* antiperovskite Co3CuN: PET-OMat-S (machine-learned potential) bulk modulus 183 GPa
* hexagonal NaCo2Al9 in P6/mmm, (11-20) surface plane, spin polarisation off: r2SCAN surface energy 1.42 J/m2